Calculated properties

With HSEsol, we obtain for tetragonal NaLiAl2Se4 (I-4, tetragonal) a computed least direct gap of 3.89 eV, a density of 3.38 g/cm³ and an energy above competing phases of 18 meV/atom.